First-principles data

With r²SCAN, we obtain for orthorhombic KVO₂(SO₄) in P2₁2₁2₁ (remark: signs depend on the cell's orientation) a Pockels coefficient (r63) of -0.54 pm/V, a Pockels coefficient (r41) of -0.30 pm/V and a Pockels coefficient (r52) of -0.15 pm/V.
Calculations on AgAuF7 in Pnma with HSE06 yield a sizes of the largest moments within atomic spheres (Ag) of 0.58 μB.